Calculated properties

[r2SCAN meta-GGA] double perovskite lanthanum magnesium titanate (La2MgTiO6): phonon entropy at 50 K = 14 J/(mol K), phonon entropy at 100 K = 51 J/(mol K), phonon entropy at 200 K = 134 J/(mol K), phonon entropy at 298 K = 206 J/(mol K), phonon entropy at 600 K = 359 J/(mol K), phonon entropy at 1000 K = 481 J/(mol K)
[PET-OMAD-S (machine-learned potential)] RhPt₃ (P4/mmm, #123): lowest q = 0 optical phonon frequency ν_opt (minus sign if imaginary) = 86.32 1/cm, mean linear thermal expansivity at 300 K = 8.135 ×10⁻⁶ K⁻¹, Grüneisen parameter at 300 K = 2.424, Cp(300 K) = 97.68 J/(mol K), entropy S at T = 298.15 K = 149.80 J/(mol K)
[r2SCAN+U] CuNi₃O₄ (Cmmm, #65): phonon entropy at 50 K = 4.8 J/(mol K), phonon entropy at 100 K = 30.4 J/(mol K), phonon entropy at 200 K = 98.4 J/(mol K), phonon entropy at 298 K = 157.6 J/(mol K), phonon entropy at 600 K = 282.4 J/(mol K), phonon entropy at 1000 K = 380.8 J/(mol K)
[PBEsol+DMFT] LuIrCoIn (Imm2): Sommerfeld coefficient γ = 4.464 mJ/(mol K²)